Computed values

GaCo<sub>2</sub>B (P-6m2) was studied in r2SCAN, where its cell volume equals 40.68 Å³ and its number of formula units Z equals 1.
Within HSE06+D3(BJ), HfTeSe<sub>4</sub> (C2/m) is found to have a unit cell volume (Z = 2) of 296.2 Å³.